First-principles data

LiNa<sub>2</sub>As<sub>2</sub> [C2/m, monoclinic] / r2SCAN / energy above hull 39 meV/atom / cohesive energy 2.46 eV/atom / states at Fermi level 0.33 per eV per atom / unenhanced Sommerfeld coefficient 3.85 mJ/(mol K²) / density 3.13 g/cm³
ZnMgCaSr [P4mm, tetragonal] / r2SCAN / energy above hull 44 meV/atom / cohesive energy 1.89 eV/atom / states at Fermi level 0.76 per eV per atom / unenhanced Sommerfeld coefficient 7.16 mJ/(mol K²) / density 2.99 g/cm³
Ga<sub>5</sub>AuSr<sub>2</sub> [Cmcm, orthorhombic] / r2SCAN / energy above hull 45 meV/atom / cohesive energy 3.20 eV/atom / states at Fermi level 0.36 per eV per atom / unenhanced Sommerfeld coefficient 6.72 mJ/(mol K²) / density 6.74 g/cm³ / formation energy with spin-orbit coupling -0.556 eV/atom
Ni<sub>6</sub>LaAs<sub>4</sub> [P-6m2, hexagonal] / r2SCAN / energy above hull 115 meV/atom / cohesive energy 4.40 eV/atom / states at Fermi level 0.46 per eV per atom / unenhanced Sommerfeld coefficient 12.0 mJ/(mol K²) / density 8.42 g/cm³
AgMnY<sub>2</sub>C [P4/mmm, tetragonal] / r2SCAN / energy above hull 0.0 meV/atom / cohesive energy 4.77 eV/atom / states at Fermi level 0.38 per eV per atom / unenhanced Sommerfeld coefficient 4.45 mJ/(mol K²) / density 6.04 g/cm³
NiY<sub>2</sub>As [Amm2, orthorhombic] / r2SCAN / energy above hull 91 meV/atom / cohesive energy 4.95 eV/atom / states at Fermi level 0.53 per eV per atom / unenhanced Sommerfeld coefficient 4.96 mJ/(mol K²) / density 6.06 g/cm³
IrRhSrGe<sub>2</sub> [P4/nmm, tetragonal] / r2SCAN / energy above hull 68 meV/atom / cohesive energy 5.15 eV/atom / states at Fermi level 0.46 per eV per atom / unenhanced Sommerfeld coefficient 5.45 mJ/(mol K²) / density 9.34 g/cm³ / formation energy with spin-orbit coupling -0.717 eV/atom
ScZrFeIr [F-43m] / r2SCAN / energy above hull 95 meV/atom / cohesive energy 5.95 eV/atom / states at Fermi level 0.36 per eV per atom / unenhanced Sommerfeld coefficient 3.40 mJ/(mol K²) / density 9.61 g/cm³ / formation energy with spin-orbit coupling -0.570 eV/atom
Ca2PtAu [Fm-3m] / r2SCAN / energy above hull 45 meV/atom / cohesive energy 4.21 eV/atom / states at Fermi level 0.51 per eV per atom / unenhanced Sommerfeld coefficient 4.84 mJ/(mol K²) / density 8.86 g/cm³ / formation energy with spin-orbit coupling -0.852 eV/atom
Ni<sub>4</sub>CeSi [Cmmm, orthorhombic] / r2SCAN / energy above hull 0.0 meV/atom / cohesive energy 5.10 eV/atom / states at Fermi level 0.79 per eV per atom / unenhanced Sommerfeld coefficient 11.22 mJ/(mol K²) / density 8.25 g/cm³
Co<sub>4</sub>Ca<sub>3</sub>Si<sub>4</sub> [I-43m, cubic] / r2SCAN / energy above hull 8 meV/atom / cohesive energy 4.49 eV/atom / states at Fermi level 0.64 per eV per atom / unenhanced Sommerfeld coefficient 16.7 mJ/(mol K²) / density 4.37 g/cm³
AuSrAs [P-6m2, hexagonal] / r2SCAN+rVV10 / energy above hull 9 meV/atom / cohesive energy 3.98 eV/atom / states at Fermi level 0.05 per eV per atom / unenhanced Sommerfeld coefficient 0.36 mJ/(mol K²) / density 8.16 g/cm³ / formation energy with spin-orbit coupling -1.050 eV/atom